Computed values

LiSeAsS (Cm) (+1% biaxial strain in the (100) plane, other dimensions held) was studied in DFT-r2SCAN, where its electron band mass equals 0.12 m0.